formula & space group & method & result \\
\hline
BaYCo4P4 & #123 & DFT-r2SCAN & unscreened plasma energy of free electrons 3.73 eV; least unscreened plasma energy over polarisations 2.31 eV; lowest plasmon 17.63 eV; sunlight absorbed by an opaque piece 49 %; daylight through a 10 nm film 36 %; width of hyperbolic range 0.00 eV \\
BaAg3Au & #107 & DFT-r2SCAN & unscreened plasma energy of free electrons 4.49 eV; least unscreened plasma energy over polarisations 4.07 eV; lowest plasmon 7.63 eV; plasmonic quality −ε1/ε2 at 633 nm 0.74; sunlight absorbed by an opaque piece 36 %; daylight through a 10 nm film 43 % \\
Y2NiPd & #11 & DFT-r2SCAN & unscreened plasma energy of free electrons 4.30 eV; least unscreened plasma energy over polarisations 3.27 eV; lowest plasmon 11.66 eV; plasmonic quality −ε1/ε2 at 633 nm 0.25; sunlight absorbed by an opaque piece 41 %; daylight through a 10 nm film 28 % \\
Cu7Si2 & #164 & DFT-r2SCAN & unscreened plasma energy of free electrons 7.71 eV; least unscreened plasma energy over polarisations 7.23 eV; lowest plasmon 16.21 eV; plasmonic quality −ε1/ε2 at 633 nm 0.32; sunlight absorbed by an opaque piece 30 %; daylight through a 10 nm film 39 % \\
Ca2AgIn7 & #115 & DFT-r2SCAN & unscreened plasma energy of free electrons 4.34 eV; least unscreened plasma energy over polarisations 2.21 eV; lowest plasmon 11.13 eV; plasmonic quality −ε1/ε2 at 633 nm 0.10; sunlight absorbed by an opaque piece 36 %; daylight through a 10 nm film 15 % \\
Ca5PtGe2 & #140 & DFT-r2SCAN & unscreened plasma energy of free electrons 1.69 eV; lowest plasmon 11.95 eV; sunlight absorbed by an opaque piece 54 %; daylight through a 10 nm film 34 %; width of hyperbolic range 0.00 eV; mean interband ε2 from 800 to 2500 nm 22 \\
Ca4PtAg2 & #166 & DFT-r2SCAN & unscreened plasma energy of free electrons 3.47 eV; least unscreened plasma energy over polarisations 3.26 eV; lowest plasmon 9.99 eV; plasmonic quality −ε1/ε2 at 633 nm 0.91; sunlight absorbed by an opaque piece 33 %; daylight through a 10 nm film 50 % \\
Sr2Os3B5 & #5 & DFT-r2SCAN & unscreened plasma energy of free electrons 2.64 eV; least unscreened plasma energy over polarisations 1.99 eV; lowest plasmon 17.00 eV; sunlight absorbed by an opaque piece 59 %; daylight through a 10 nm film 36 %; width of hyperbolic range 0.00 eV \\
Ni3Zn & I4/mmm & DFT-r2SCAN & unscreened plasma energy of free electrons 5.60 eV; least unscreened plasma energy over polarisations 5.36 eV; lowest plasmon 10.97 eV; plasmonic quality −ε1/ε2 at 633 nm 0.67; sunlight absorbed by an opaque piece 31 %; daylight through a 10 nm film 23 % \\
CaNiGe & #109 & DFT-r2SCAN & unscreened plasma energy of free electrons 3.04 eV; least unscreened plasma energy over polarisations 2.93 eV; lowest plasmon 13.54 eV; plasmonic quality −ε1/ε2 at 633 nm 0.45; sunlight absorbed by an opaque piece 43 % \\
TaNi4Al3 & #166 & DFT-r2SCAN & unscreened plasma energy of free electrons 3.66 eV; sunlight absorbed by an opaque piece 46 %; daylight through a 10 nm film 28 %; mean interband ε2 from 800 to 2500 nm 28 \\
Sr3Ga4Sn4 & Immm & DFT-r2SCAN & unscreened plasma energy of free electrons 4.03 eV; least unscreened plasma energy over polarisations 1.27 eV; lowest plasmon 11.92 eV; sunlight absorbed by an opaque piece 43 %; daylight through a 10 nm film 21 %; width of hyperbolic range 0.00 eV \\
Sr4PdGa3 & #25 & DFT-r2SCAN & unscreened plasma energy of free electrons 2.71 eV; least unscreened plasma energy over polarisations 1.84 eV; lowest plasmon 10.47 eV; plasmonic quality −ε1/ε2 at 633 nm 0.33; sunlight absorbed by an opaque piece 45 %; daylight through a 10 nm film 41 % \\
Y3Ga3AlGe2 & #189 & DFT-r2SCAN & unscreened plasma energy of free electrons 2.43 eV; lowest plasmon 14.82 eV; plasmonic quality −ε1/ε2 at 633 nm 0.07; sunlight absorbed by an opaque piece 39 %; daylight through a 10 nm film 18 %; width of hyperbolic range 0.00 eV \\
CaPt4Au8 & I4/mmm & DFT-r2SCAN & unscreened plasma energy of free electrons 4.80 eV; least unscreened plasma energy over polarisations 4.63 eV; plasmonic quality −ε1/ε2 at 633 nm 0.28; sunlight absorbed by an opaque piece 37 %; daylight through a 10 nm film 29 %; width of hyperbolic range 0.00 eV \\
WPdPt & #44 & DFT-r2SCAN & unscreened plasma energy of free electrons 5.57 eV; least unscreened plasma energy over polarisations 3.54 eV; sunlight absorbed by an opaque piece 39 %; daylight through a 10 nm film 15 %; width of hyperbolic range 0.10 eV; mean interband ε2 from 800 to 2500 nm 31 \\
La3Cu4Ge4 & #71 & DFT-r2SCAN & unscreened plasma energy of free electrons 3.10 eV; least unscreened plasma energy over polarisations 2.45 eV; lowest plasmon 14.26 eV; sunlight absorbed by an opaque piece 50 %; daylight through a 10 nm film 31 %; width of hyperbolic range 0.00 eV \\
Hf3TaRu2 & P4/mmm & DFT-r2SCAN & unscreened plasma energy of free electrons 4.83 eV; least unscreened plasma energy over polarisations 3.62 eV; lowest plasmon 20.45 eV; plasmonic quality −ε1/ε2 at 633 nm 0.01; sunlight absorbed by an opaque piece 42 %; daylight through a 10 nm film 22 % \\
Dy2InGe2 & P4/mbm & DFT-r2SCAN & unscreened plasma energy of free electrons 3.65 eV; least unscreened plasma energy over polarisations 3.48 eV; lowest plasmon 14.75 eV; plasmonic quality −ε1/ε2 at 633 nm 0.00; sunlight absorbed by an opaque piece 45 %; daylight through a 10 nm film 21 % \\
NdCuSi & #194 & DFT-r2SCAN & unscreened plasma energy of free electrons 2.88 eV; least unscreened plasma energy over polarisations 1.58 eV; lowest plasmon 14.29 eV; plasmonic quality −ε1/ε2 at 633 nm 0.21; sunlight absorbed by an opaque piece 49 %; daylight through a 10 nm film 49 % \\
Ba2CuZn7 & #115 & DFT-r2SCAN & unscreened plasma energy of free electrons 4.48 eV; least unscreened plasma energy over polarisations 3.86 eV; lowest plasmon 10.05 eV; plasmonic quality −ε1/ε2 at 633 nm 0.67; sunlight absorbed by an opaque piece 32 %; daylight through a 10 nm film 28 % \\
Zr2NiPdCu2Al2 & #115 & DFT-r2SCAN & unscreened plasma energy of free electrons 3.52 eV; least unscreened plasma energy over polarisations 3.45 eV; lowest plasmon 15.08 eV; sunlight absorbed by an opaque piece 48 %; daylight through a 10 nm film 34 %; width of hyperbolic range 0.00 eV \\
La2Cu4Ge3As & #99 & DFT-r2SCAN & unscreened plasma energy of free electrons 3.12 eV; least unscreened plasma energy over polarisations 1.93 eV; lowest plasmon 14.88 eV; sunlight absorbed by an opaque piece 46 %; daylight through a 10 nm film 24 %; width of hyperbolic range 0.00 eV \\
SrAgAu10 & Pmmm & DFT-r2SCAN & unscreened plasma energy of free electrons 5.29 eV; least unscreened plasma energy over polarisations 4.67 eV; plasmonic quality −ε1/ε2 at 633 nm 0.29; sunlight absorbed by an opaque piece 35 %; daylight through a 10 nm film 33 %; width of hyperbolic range 0.00 eV \\